Calculated properties

HSE gives a-Al₀.₄₃Y₀.₂₇Si₀.₁₆Ta₀.₁₄O₁.₇₂ (remark: a learned potential made the glass) a theoretical E_gap (incl. tail states) of 5.371 eV.